First-principles data

| compound | space group | system | theory | remark | result |
|---|---|---|---|---|---|
| orthorhombic Ca2ZnBiSb | #59 | - | r2SCAN+rVV10 | - | modulus of elasticity in shear 24.8 GPa; Young's modulus of elasticity 62.2 GPa; ν 0.25; density 5.53 g cm⁻³; bulk modulus of elasticity 41.1 GPa; universal elastic anisotropy index 0.15 |
| hexagonal SrTiSi3O9 | #188 | - | r2SCAN meta-GGA | - | powder SHG coefficient 0.56 pm/V; largest nonlinear optical coefficient d with fundamental and second harmonic polarised in the same direction 0.81 pm/V; Miller's delta 0.061 pm/V |
| V2Mn2C | P4/mmm | - | r2SCAN meta-GGA | - | maximum local magnetic moment 2.42 μ_B; net magnetization 0.55 T; absolute value of the spin polarization at E_F 0.00 % |
| Sr2Co2O5 | Ima2 | - | HSEsol | - | calculated energy band gap 2.6 eV |
| monoclinic InVTe2O8 | #14 | - | r2SCAN+rVV10 | - | mean Bader charge on indium atoms 2.05 e; mean Bader charge on vanadium atoms 2.27 e; mean Bader charge on tellurium atoms 2.47 e; mean Bader charge on oxygen atoms -1.16 e |
| trigonal ordered Ba0.5Ca0.5CdAg | #164 | cell parameters taken from BaCaAu2Ag2 | DFT-LDA | - | DOS within ~0.2 eV of E_F 0.588 states/eV per atom |
| cubic CoSi2 (110)/Co2Si-type Ni2Ge (001) | - | - | r2SCAN+rVV10 | - | work of interfacial separation 4.13 J/m^2; minimum interfacial distance 2.23 Å; contact potential difference (CPD) 0.296 eV |
| monoclinic HfNF | #14 | - | r2SCAN meta-GGA | - | convex hull distance ΔE_hull 0.0 meV/atom; E_coh 6.86 eV/atom; density 9.45 g cm⁻³; formation energy E_f calculated with spin–orbit coupling (SOC) -2.842 eV/atom |
| hexagonal Ti6FeSi2 | #189 | - | r2SCAN meta-GGA | - | formation enthalpy -0.5 eV/atom |
| Sr2P7Br | P213 | - | r2SCAN meta-GGA | - | hydrostatic pressure coefficient of the energy gap -24.5 meV/GPa; calculated slope of E_g versus the natural logarithm of volume 0.81 eV; calculated volume deformation potential of the minimum direct band gap 0.87 eV; bulk modulus of elasticity 32.9 GPa |
| trigonal NiCr2Te6 | #162 | - | r2SCAN+rVV10 | - | DOS at the Fermi level 0.41 per eV per atom |
| tetragonal HfNi5Sb | #123 | - | r2SCAN meta-GGA | - | calculated E_gap with SO coupling 0.00 eV |
| tetragonal Sr2MnNi3Ge4 | #115 | - | r2SCAN meta-GGA | - | net magnetization 0.22 T; Fermi-level spin polarization 7 % |
| cubic ordered KTa0.75Nb0.25O3 | #229 | - | DFT-LDA | doubtful | hole effective mass m_h* harmonically averaged over directions 1.450 mₑ |
| rhombohedral MnGe(BO3)2 | #148 | - | r2SCAN+U | - | stiffness matrix element C15 -3.8 GPa |
| monoclinic MnNb(PO4)2 | #11 | - | r2SCAN+U | - | formation enthalpy -2.5 eV/atom |
| CaGa0.4Al3.6O7 | #15 | substitutionally disordered alloy | r2SCAN meta-GGA | - | formation enthalpy -3.2 eV/atom |
| tetragonal Ba2Sr2Bi2S | #139 | - | r2SCAN+rVV10 | - | density of states effective mass for electrons 0.34 mₑ; conduction-band effective DOS at room temperature 5e+18 cm⁻³; CB1–CB2 separation 0.48 eV; m_h 0.60 mₑ; density of states effective mass of holes 1.5 mₑ; valence band effective density of states N_v at room temperature 4.4e+19 cm⁻³ |
| trigonal Y2MnFeCl2 | #156 | - | r2SCAN+rVV10 | - | imaginary part of the interband dielectric function at 0.5 eV 6.2; imaginary part of the interband dielectric function at 0.75 eV 7.5; imaginary part of the interband dielectric function at 1 eV 13; imaginary part of the interband dielectric function at 1.25 eV 7.2; imaginary part of the interband dielectric function at 1.5 eV 8.0; imaginary part of the interband dielectric function at 2 eV 8.2 |
| CrAu12Zn3 | P4/mmm | - | r2SCAN meta-GGA | - | magnitude of the Cr spin magnetic moment with spin-orbit coupling 3.88 μ_B; spin contribution to the total magnetic moment with SOC 4.61 μB per formula unit |
| CoPtCl6 | C2/c | - | r2SCAN+U+rVV10 shifted to the HSE06 gap | - | n_c(589 nm) 2.21; n_a(589 nm) 2.27; refractive index n_b at 589 nm 2.28 |
| orthorhombic Ag2HgSnSe4 | #31 | nickel substitutional on tin (Ni_{Sn}) | r2SCAN+rVV10 with HSE06 band edges | - | unpaired electron count at charge 0 2 |
| tetragonal Ag2ZnSn | #123 | - | r2SCAN meta-GGA | - | bandwidth of hyperbolic dispersion 0.00 eV; avg. Im ε_inter for λ from 800 to 2500 nm 41 |
| orthorhombic PrNi2Pd2Al | #65 | - | r2SCAN meta-GGA | - | density 8.51 g cm⁻³; signed distance to the hull of all other phases (positive above) 36 meV/atom; electronic DOS g(E_F) 0.33 per eV per atom |
| tetragonal indium(III) selenide (In2Se3) | #141 | - | r2SCAN+SOC | - | valence-band spin splitting 0.00 meV; valence-band spin-splitting strength α_v 0.00 eV Å; conduction band spin-splitting energy 0.00 meV; conduction band spin splitting parameter α_c 0.00 eV Å |
| orthorhombic RuOF2 | #29 | - | r2SCAN+rVV10 | - | m*_h,a 5.5 mₑ; hole eff. mass (c direction) 7.7 mₑ; hole mass along the b-axis 37 mₑ |
| orthorhombic CsZnScTe2Se | #63 | - | r2SCAN+rVV10 | - | electron band mass 0.73 mₑ |
| monoclinic NaC6O2Br4 | #14 | - | r2SCAN+rVV10 | - | vib. free energy (50 K) 95 meV/atom; vib. free energy (100 K) 92 meV/atom; vib. free energy (200 K) 78 meV/atom; vib. free energy (298 K) 59 meV/atom; vib. free energy (600 K) -34 meV/atom; vib. free energy (1000 K) -206 meV/atom |
| monoclinic Ba5B4O10F2 | #15 | - | r2SCAN shifted to the HSE06 gap | - | photon energy at which the direct absorption coefficient reaches 1 μm⁻¹ 6.71 eV; calculated blueshift of the absorption onset from the bandgap 0.37 eV; photon energy at which the direct absorption coefficient reaches 10 μm⁻¹ 7.46 eV; direct absorption coefficient at 589 nm 0.00 per μm; photovoltaic efficiency limit of a 0.5 μm film from direct optical transitions 0.0 % |
| Al(111) on TaB(111) (CrB structure) | - | - | r2SCAN+rVV10 | - | work of separation (WoS) 3.18 J/m^2; W_adh (upper limit 2 × metal surface energy) 2.06 J/m^2; contact angle (CA) 0 degrees; equilibrium interfacial distance d_0 1.88 Å |
| monoclinic ordered KIn1.5Ga0.5I3 | #12 | - | r2SCAN+rVV10 | - | mean Bader charge on potassium atoms 0.82 e; mean Bader charge on indium atoms 0.64 e; mean Bader charge on gallium atoms 0.57 e; mean Bader charge on iodine atoms -0.68 e |
| rhombohedral CsSmSe2 | #166 | - | r2SCAN+rVV10 shifted to the HSE06 gap | - | static refractive index n(0) 2.29; optical permittivity ε_opt 5.22; refractive index at 589 nm 2.44; zero-frequency electronic birefringence Δn(0) 0.084; Δn at 589 nm 0.120; Abbe number 10 |